Boltzmann equation in PBEsol gives Cr₃ScMg₂S₈ (R3̄m) (temperature: 300) a mean frequency-normalised phonon broadening at room temperature from Boltzmann transport with the PBEsol functional of 0.90 % and a fraction of lattice thermal conductivity due to wave-like tunneling at room temperature from the Boltzmann transport equation with PBEsol of 2.35 %.